Calculated properties

Q: What does HSE06+D3 give for 4H-tin diselenide?
A: The magnetic moment is 0.00 μ_B/atom.

Q: What does DFT-r2SCAN give for Nb7Ru6B8 in P6/m?
A: The magnetic moment is 0.00 μ_B/atom.

Q: What does vdW-DF-C09 give for RbOsF6 in R-3m, no. 166?
A: The magnetic moment is 0.38 μ_B/atom.

Q: What does DFT-r2SCAN give for Hf3In2Ga in Cmmm, no. 65?
A: The magnetic moment is 0.00 μ_B/atom.

Q: What does DFT-r2SCAN give for La2NiRh4P3 in P-4m2?
A: The magnetic moment is 0.07 μ_B/atom.

Q: What does r2SCAN+rVV10 give for K2CuP in Cmcm?
A: The magnetic moment is 0.00 μ_B/atom.

Q: What does r2SCAN+rVV10 give for Y5Rh2Te2 in Cmce, no. 64 (remark: the magnetic order is undecided)?
A: The magnetic moment is 0.11 μ_B/atom.

Task: estimate the DFT-HSE06 result for PdV2O6 in C2/c, no. 15.
Answer: magnetic moment 0.00 μ_B/atom